| compound | space group | system | theory | remark | result | measured |
|---|---|---|---|---|---|---|
| InGaZnO4 | R3m | Si-for-O substitution (next to 3 Ga), 1 in 28 | BLYP | doubtful: it includes the strain energy of another functional's geometry | substitutional energy 5.7 eV | - |
| Ni9GaAl2 | P4/mmm | - | r2SCAN meta-GGA | - | saturation magnetisation μ_0M_s 0.24 T; spin polarisation at the Fermi level -60 % | - |
| Hg2ZnSe3 | P3m1 | at 2 GPa | Stillinger-Weber (force field) | - | atomic volume 25 Å3/atom | - |
| Sr2Sb | I4/mmm | - | r²SCAN + spin-orbit coupling | The undoped crystal's own electrons and holes change the coefficient by 10 μV/K or more up to 10²⁰ per cm³ at 300 K, up to 10²¹ at 600 K and up to 10²¹ at 900 K, and the second set's often at heavier doping and lower temperature too. Those values, of which some even have their sign reversed, hang on the overlap, and on giving electrons and holes the same relaxation time. r2SCAN can close a real gap | Seebeck coefficient α at 300 K without doping 3 μV K⁻¹; Seebeck coefficient α at 600 K without doping -1 μV K⁻¹; Seebeck coefficient α at 900 K without doping -12 μV K⁻¹ | - |
| La6Mg5In | Cmmm | - | r2SCAN meta-GGA | - | interband contribution to ε2 at 0.5 eV 31; interband contribution to ε2 at 0.75 eV 26; interband contribution to ε2 at 1 eV 35; interband contribution to ε2 at 1.25 eV 36; interband contribution to ε2 at 1.5 eV 29; interband contribution to ε2 at 2 eV 18 | - |
| Fe2VSe4 | C2/m | - | r2SCAN meta-GGA | - | magnetization M 0.0 μ_B/atom | - |
| Tl2PbMo2O8 | R-3m | - | r2SCAN meta-GGA | - | unit-cell edge length a 6.053 Å; length of lattice vector c 21.57 Å; mass density 6.813 g/cm3; nearest-neighbor distance averaged over all atoms 1.967 Å | - |
| ScHf2Fe4Ge4 | Immm | - | r2SCAN meta-GGA | - | mean Bader charge on scandium atoms 1.59 e; mean Bader charge on hafnium atoms 1.54 e; mean Bader charge on iron atoms -0.12 e; mean Bader charge on germanium atoms -1.05 e | - |
| ZrCo2P2 | P-3m1 | +3% uniaxial strain along [11-20], other dimensions held | PBEsol+DMFT | - | largest local d moment surviving at long times in the paramagnet 0.164 μ_B; max. d-shell μ_inst 1.396 μ_B; quasiparticle mass enhancement 1.248 | - |
| Zn2Fe(PO4)2 | P-1 | - | r²SCAN+U | - | phonon free energy at 50 K 85 meV per atom; phonon free energy at 100 K 83 meV per atom; phonon free energy at 200 K 74 meV per atom; phonon free energy at 298 K 58 meV per atom; phonon free energy at 600 K -22 meV per atom; phonon free energy at 1000 K -181 meV per atom | - |
| TaRuPt2 | I4/mmm | - | r2SCAN meta-GGA | - | mean imaginary part of the interband dielectric function from 800 to 2500 nm 36 | - |
| Bi4As2Se3 | P-3m1 | - | r2SCAN meta-GGA | - | elastic shear modulus 17 GPa; elastic modulus 42 GPa | - |
| InOCl | Pmmn | - | r²SCAN+rVV10 | - | E_f -1.7 eV per atom | - |
| BaSrGeO4 | P212121 | - | r2SCAN meta-GGA | - | average volume of barium atoms by Bader partitioning 23.8 Å3; average volume of strontium atoms by Bader partitioning 16.4 Å3; average volume of germanium atoms by Bader partitioning 7.6 Å3; average volume of oxygen atoms by Bader partitioning 15.5 Å3 | - |
| amorphous Mg64Si36 oxide | - | - | a learned potential | - | ρ 2.762 g/cm3; atom density 82.757 atoms/nm³; cation coordination number (average) 4.549 | - |
| h-BaTiO3 | - | vacancy on the Ba sublattice, site 4f at 1/3 2/3 0.1 | HSE06 hybrid DFT | The perfect crystal gains by a distortion that a defect or a carrier set off in another calculation, so it is probably unstable at 0 K, and these numbers are for the undistorted form | ε(−2/+2) − Ev 1.12 eV; Ec − ε(−2/+2) 2.20 eV | - |
| Hf3Si2 | P4/mbm | -3% biaxial strain in the (110) plane | OFR2 | - | atomic volume 17 Å3/atom | - |
| interface between WP2 and Si (110) | - | - | r2SCAN meta-GGA | - | γ_int 1.42 J m⁻² | - |
| Sc5RuAu4 | P4/mmm | - | DFT-LDA | - | computed VBM–CBM gap 0.0 eV | - |
| NaEuPS4 | P21/m | - | HSE06 hybrid DFT | - | computed Eg^dir 2.11 eV | - |
| MgAg2SnTe4 | I-4 | +2.4% uniaxial strain along [100] | GGA-PBEsol | - | strain energy 1.311 meV per atom; uniaxial tensile stress (negative in compression) 0.551 GPa | - |
| SrV2O6 | C2/m | Mo-for-vanadium substitution | r²SCAN with HSE06 band edges | The perfect crystal gains by a distortion that a defect or a carrier set off in another calculation, so it is probably unstable at 0 K, and these numbers are for the undistorted form | ZPL for capture of a valence-band hole (initial charge state 0) 3.15 eV; Franck–Condon relaxation energy on hole trapping by the 0 charge state 0.57 eV; average phonon energy for hole capture in charge state 0 79 meV; PL peak position for radiative hole capture by the 0 charge state 2.58 eV; PL band width W(300 K) for hole capture by the 0 state 0.52 eV | - |
| Bi2Ti2O7 | Fd-3m | - | G0W0 with spin-orbit coupling | - | computed VBM–CBM gap 3.6 eV | band gap = 2.9 eV (powder) |
| HgGaBr4 | P-1 | on the lattice of HgGaCl4 | HSE06+D3(BJ) | - | computed minimum direct energy gap 3.450 eV | - |